{"formula": "wurtzite CdSe", "xc": "r2SCAN and r2SCAN+rVV10", "remark": "signs depend on the cell's orientation", "electronic contribution to the Pockels coefficient r33 [pm/V]": -3.05, "electronic contribution to the Pockels coefficient r13 [pm/V]": 1.43, "electronic contribution to the Pockels coefficient r51 [pm/V]": 1.41}
{"formula": "SrAu2F8", "sg": "I422", "xc": "DFT-r2SCAN", "remark": "signs depend on the cell's orientation", "electronic contribution to the Pockels coefficient r41 [pm/V]": 0.00}
{"formula": "InAsS4", "sg": "I-4", "xc": "r2SCAN and r2SCAN+rVV10", "remark": "signs depend on the cell's orientation", "electronic contribution to the Pockels coefficient r41 [pm/V]": 4.07, "electronic contribution to the Pockels coefficient r63 [pm/V]": 4.30, "electronic contribution to the Pockels coefficient r51 [pm/V]": 2.69, "electronic contribution to the Pockels coefficient r13 [pm/V]": 2.85}
{"formula": "SrTiTeO6", "sg": "P312", "xc": "DFT-r2SCAN", "remark": "signs depend on the cell's orientation", "electronic contribution to the Pockels coefficient r22 [pm/V]": -0.85, "electronic contribution to the Pockels coefficient r41 [pm/V]": 0.00}
{"formula": "CsNdP4O12", "sg": "P21", "xc": "DFT-r2SCAN", "remark": "signs depend on the cell's orientation", "electronic contribution to the Pockels coefficient r43 [pm/V]": -0.07, "electronic contribution to the Pockels coefficient r32 [pm/V]": -0.07, "electronic contribution to the Pockels coefficient r22 [pm/V]": 0.31, "electronic contribution to the Pockels coefficient r12 [pm/V]": 0.03, "electronic contribution to the Pockels coefficient r63 [pm/V]": 0.00, "electronic contribution to the Pockels coefficient r41 [pm/V]": 0.00}
{"formula": "ZnAl4As4Se", "sg": "R3m", "xc": "DFT-r2SCAN", "remark": "signs depend on the cell's orientation", "electronic contribution to the Pockels coefficient r33 [pm/V]": -2.07, "electronic contribution to the Pockels coefficient r22 [pm/V]": 1.38, "electronic contribution to the Pockels coefficient r51 [pm/V]": 1.07, "electronic contribution to the Pockels coefficient r13 [pm/V]": 1.08}
{"formula": "Ga3O3(PO4)", "sg": "R3m", "xc": "DFT-r2SCAN", "remark": "signs depend on the cell's orientation", "electronic contribution to the Pockels coefficient r13 [pm/V]": 0.10, "electronic contribution to the Pockels coefficient r51 [pm/V]": 0.10, "electronic contribution to the Pockels coefficient r22 [pm/V]": 0.05, "electronic contribution to the Pockels coefficient r33 [pm/V]": -0.11}
{"formula": "NaSb3F10", "sg": "P63", "xc": "DFT-r2SCAN", "remark": "signs depend on the cell's orientation", "electronic contribution to the Pockels coefficient r33 [pm/V]": -0.29, "electronic contribution to the Pockels coefficient r51 [pm/V]": 0.13, "electronic contribution to the Pockels coefficient r41 [pm/V]": 0.00, "electronic contribution to the Pockels coefficient r13 [pm/V]": 0.11}